{"compound": "orthorhombic Cu2SnS3", "space_group": "Fdd2", "method": "r2SCAN", "cell volume [Å³]": 1918, "number of formula units Z": 16}